Calculated properties

AlRhF$_{6}$ (R-3, No. 148) was studied in WC, where its unit cell volume (hexagonal axes, 24 atoms) equals 273.3 Å³ and its volume per atom equals 11.39 Å³.
Within PBEsol, Cd$_{8}$S$_{3}$O$_{2}$SeTe$_{2}$ (Pmm2, No. 25) is found to have a unit cell volume (Z = 1) of 396.6 Å³ and a volume per atom of 24.79 Å³.
Within r²SCAN, Y$_{2}$Rh$_{2}$Au (P4/mbm, No. 127) is found to have a unit cell volume of 201.3 Å³ and a number of atoms in the cell of 10.
Ba$_{5}$Co$_{4}$MnO$_{14}$ (P2$_{1}$, No. 4) was studied in r2SCAN+U, where its unit cell volume (48 atoms) equals 664.3 Å³ and its volume per atom equals 13.84 Å³.
Within r2SCAN+rVV10, GeSb$_{2}$O$_{7}$ (P4$_{2}$/m, No. 84) is found to have a unit cell volume of 459.2 Å³ and a number of atoms in the cell of 40.
ZrTaC$_{2}$ (P4/mmm, No. 123) was studied in r²SCAN, where its unit cell volume (Z = 1) equals 47.90 Å³.
Within HSEsol, AgBr$_{2}$ (C2/m, No. 12) is found to have a unit cell volume (Z = 4) of 322.7 Å³.
CdZnS$_{2}$ (P3m1, No. 156) was studied in PBE, where its unit cell volume equals 91.77 Å³ and its number of formula units Z equals 1.
Ta4CoNi3Si4 (Pm) was studied in MS2, where its unit cell volume (Z = 1) equals 156.6 Å³ and its volume per atom equals 13.05 Å³.
SrTa$_{2}$O$_{6}$ (Pnma, No. 62) was studied in vdW-DF3-opt2, where its unit cell volume (36 atoms) equals 474.8 Å³.
Ir$_{2}$PdGe$_{3}$ (P4/mmm, No. 123) was studied in PET-OMat-S (machine-learned potential), where its unit cell volume (6 atoms) equals 91.67 Å³ and its volume per atom equals 15.28 Å³.
Within PBEsol, In2PAs (Pmm2) is found to have a unit cell volume (12 atoms) of 321.3 Å³.
Within GFN1-xTB (tight binding), In$_{4}$N$_{3}$As (Cm, No. 8) is found to have a unit cell volume of 310.0 Å³ and a number of formula units Z of 2.
Within PET-OMat-S (machine-learned potential), L12 AuAg$_{3}$ (Pm-3m, No. 221) is found to have a unit cell volume of 71.26 Å³ and a number of formula units Z of 1.
ZnSiN$_{2}$ (P3m1, No. 156) was studied in PBEsol, where its unit cell volume (4 atoms) equals 41.69 Å³ and its volume per atom equals 10.42 Å³.
Within r²SCAN, Sc4RhInGa2 (R-3m) is found to have a unit cell volume (hexagonal axes, 24 atoms) of 458.3 Å³.
Within AM05, Sc$_{2}$CdIn (Fm-3m, No. 225) is found to have a unit cell volume of 343.5 Å³, a number of atoms in the cell of 16 and a volume per atom of 21.47 Å³.
Fe2ZnHgSb4 (P-3m1) was studied in PBEsol, where its unit cell volume (16 atoms) equals 323.0 Å³ and its volume per atom equals 20.19 Å³.
HfSnC2 (Cm) was studied in PBEsol, where its unit cell volume (24 atoms) equals 386.8 Å³.
Within PBEsol, HfSiSe4 (I41/amd) is found to have a unit cell volume (Z = 4) of 577.0 Å³.
Within PBEsol, hexagonal perovskite CsVCl$_{3}$ (remark: not the ground state) is found to have a unit cell volume of 257.6 Å³ and a number of atoms in the cell of 10.
TiN was studied in RPBE, where its unit cell volume (Z = 4) equals 78.08 Å³ and its volume per atom equals 9.760 Å³.
In2AlAsSb2 (P3m1) was studied in LC-ωPBE, where its unit cell volume equals 349.8 Å³ and its number of atoms in the cell equals 12.
Within r²SCAN, VFeRh$_{4}$Zn$_{2}$ (P4/mmm, No. 123) is found to have a unit cell volume (Z = 1) of 106.4 Å³ and a volume per atom of 13.30 Å³.
BaGe$_{4}$O$_{9}$ (P-6c2, No. 188) was studied in r²SCAN, where its unit cell volume (28 atoms) equals 397.0 Å³.
layered lithium cobalt oxide (R-3m) was studied in r2SCAN+U+rVV10, where its unit cell volume (hexagonal axes, Z = 3) equals 94.56 Å³.
Within HSE06, TlNiAlF$_{6}$ (P312, No. 149) is found to have a unit cell volume of 142.1 Å³ and a number of atoms in the cell of 9.
Within r2SCAN+rVV10, RbTl2BSe3 (P21/m) is found to have a unit cell volume (14 atoms) of 398.0 Å³ and a volume per atom of 28.43 Å³.
ordered PtS$_{0.5}$SeTe$_{0.5}$ (P3m1, No. 156) was studied in BEEF-vdW, where its unit cell volume equals 146.1 Å³, its number of atoms in the cell equals 6 and its volume per atom equals 24.35 Å³.
ordered RuMoSi$_{1.5}$Ge$_{0.5}$ (P4mm, No. 99) was studied in BEEF-vdW, where its unit cell volume equals 109.9 Å³ and its number of atoms in the cell equals 8.
Within r2SCAN+rVV10, CrHfSe4 (P2/m) is found to have a unit cell volume (6 atoms) of 135.8 Å³ and a volume per atom of 22.63 Å³.
Within r2SCAN+rVV10, Hf$_{3}$Mo (Fm-3m, No. 225) is found to have a unit cell volume of 315.4 Å³ and a number of formula units Z of 4.